Calculated properties

When SrLaO2(O2) in Cm is calculated with HSE06 with independent particles, at long wavelengths, the long-wavelength birefringence in the independent-particle approximation with HSE06 bands is 0.134 and the long-wavelength refractive index (HSE06-IPA) is 1.84.